Simulation summary

HfIrPtZn [I-4m2] was studied in r²SCAN, where its Hf quadrupolar asymmetry parameter ηQ equals 0.00, its Vzz at the Zn nucleus equals -0.71 ×10²¹ V/m² and its Zn quadrupolar asymmetry parameter ηQ equals 0.00.